Calculated properties

Tm (R-3m) by r²SCAN → elastic stiffness constant C11 93.7 GPa, elastic stiffness constant C12 28.9 GPa, elastic stiffness constant C13 18.4 GPa, elastic stiffness constant C33 90.9 GPa, elastic stiffness constant C44 29.3 GPa, elastic stiffness constant C14 5.3 GPa
RuOClF (Imm2, no. 44) by r²SCAN+rVV10 → electron effective mass m* (in-plane) 0.37 mₑ, electron density-of-states effective mass 4.1 mₑ, N_c at room temperature 2.1e+20 per cm³, splitting between the lowest CB and the next like-spin CB 0.00 eV, effective mass of holes 0.67 mₑ, m_h* (∥ layers) 0.45 mₑ
Fe4Nb5Si4 (I4/m, no. 87) by r²SCAN → number of electrons in occupied 4d states per Nb atom 4.4, occupied Nb 4d band centre relative to E_F -2.43 eV, number of electrons in occupied 3d states per Fe atom 6.7, occupied Fe 3d band centre relative to E_F -2.81 eV, number of electrons in occupied 3p states per Si atom 3.0, occupied Si 3p band centre relative to E_F -3.78 eV
Sn4Ag4Sr3 (Immm, no. 71) by r²SCAN → real permittivity ε′ at 633 nm -0.38, ε″(633 nm) 11
BeCl2 (I-42d, no. 122) by r²SCAN+rVV10 → formation energy -1.70 eV per atom [lab value: BeCl2 (phase not stated): formation enthalpy = -468.6 kJ/mol (298 K)]
KBC (P6_3/mmc, no. 194) by TM → median optical transition energy 2.144 eV
SnInAuS3 (Cmcm, no. 63) by r²SCAN → elastic stiffness constant C11 86.6 GPa, elastic stiffness constant C12 27.5 GPa, elastic stiffness constant C13 35.2 GPa, elastic stiffness constant C22 54.2 GPa, elastic stiffness constant C23 33.4 GPa, elastic stiffness constant C33 147 GPa
Ga2IrRhSr (P4/nmm, no. 129) by r²SCAN (remark: metallic, and in good metals electrons carry most of the heat) → ratio of bulk modulus to shear modulus 3.05, v_l 4.28 km/s, S-wave velocity V_S 2.04 km/s, average acoustic velocity 2.30 km/s, characteristic Debye temperature Θ 256 K, κ_ph,min 0.65 W m⁻¹ K⁻¹
TaSnSe4 (C2/c, no. 15) by r²SCAN+rVV10 → minimum tantalum–selenium bond distance d_min 2.42 angstrom, minimum tin–selenium bond distance d_min 2.68 angstrom
GeSe2 (Fdd2, no. 43), Ge vacancy defect, position 8a, x/a = 0, y/b = 0, z/c = 0 by r²SCAN+rVV10 with HSE06 band edges (remark: further charges may be stable; From another starting structure this defect rearranged the whole cell, so a lower form exists, its energies are upper limits, and its levels may be wrong) → number of unpaired spins in charge state +2 0.00, number of unpaired spins in charge state +1 1, number of unpaired spins in charge state 0 0.00, number of unpaired spins in charge state -2 0.00
Zr2Mg4Sc (I4/mmm, no. 139) by r²SCAN → Sc local moment 0.28 Bohr magnetons, Zr local moment 0.07 Bohr magnetons
Er2O2S (P-3m1, no. 164) by HSE06 (remark: 4f levels left out) → computed smallest valence-to-conduction band separation at the same k-point 4.29 eV
C5H12CdCl3N (Cc, no. 9) by r²SCAN+rVV10 → E_hull 54 meV atom⁻¹, E_coh 3.94 eV per atom, volumetric mass density 2.20 g/cm^3
Au2PdAl (Cmcm) by r²SCAN → Au 5d projected DOS at the Fermi level (states/eV per Au atom) 0.082, Pd 4d projected DOS at the Fermi level (states/eV per Pd atom) 0.26, Al 3p projected DOS at the Fermi level (states/eV per Al atom) 0.35
YSF (C2/m) by r²SCAN shifted to the HSE06 gap → n (E ∥ b, λ = 589 nm) 2.07, n(589 nm) nearly ⊥ ab 2.10, refractive index at 589 nm in a direction 6° from the a axis 2.25
Cd5IrFe4 (P4/mmm, no. 123) by GGA-PBEsol → volumetric mass density 10.47 g/cm^3, average nearest-neighbor distance 2.715 angstrom, a 3.278 angstrom, c lattice constant 14.43 angstrom, mean distance between the Cd site and its first-shell neighbors 2.889 angstrom
RbGaPH (P3m1), at 300 K by r²SCAN → 50% thermal conductivity accumulation frequency at 100 nm grain size 56 cm-1, 90% thermal conductivity accumulation frequency at 100 nm grain size 140 cm-1
TiZrSbAs (P-3m1, no. 164) by r²SCAN → magnitude of e²qQ/h at the Ti site 7.55 MHz, highest NQR transition frequency for Ti 1.62 MHz, EFG tensor eigenvalue V_zz for Sb -4.71 ×10²¹ V/m², asymmetry parameter of the electric field gradient at Sb 0.00, magnitude of e²qQ/h at the Sb site 61.9 MHz, highest NQR transition frequency for Sb 18.6 MHz
HfCaNa2Te4 (P2/m, no. 10) by LDA → atomic volume 28.3 Å³/atom
orthorhombic HfSrO3(100) (Pnma, no. 62), outermost layer 2 O, subsurface SrO by r²SCAN → filled surface-state level above E_v 0.50 eV, half the trace of the surface stress tensor (tensile positive) 1.0 N/m
InSc6P2Se3 (C2/m, no. 12) by r²SCAN → average net Bader charge per Sc atom 1.62 e, average net Bader charge per In atom -1.54 e, average net Bader charge per P atom -1.92 e, average net Bader charge per Se atom -1.44 e
Na2LiRhH6 (P-3m1), +1.6% biaxial strain in the (0001) plane, other dimensions held by HSE06 → lowest zone-center optical phonon frequency (negative if imaginary) -56.00 cm-1
monoclinic VInO4 (C2/m, no. 12) by r²SCAN → modulus of rigidity (G) 41 GPa, Young's modulus 113 GPa
ScTi2Ir9 (P4/mmm) by r²SCAN → EFG tensor eigenvalue V_zz for Sc 0.40 ×10²¹ V/m², asymmetry parameter of the electric field gradient at Sc 0.00, magnitude of e²qQ/h at the Sc site 2.14 MHz, highest NQR transition frequency for Sc 0.458 MHz, EFG tensor eigenvalue V_zz for Ti -0.18 ×10²¹ V/m², asymmetry parameter of the electric field gradient at Ti 0.00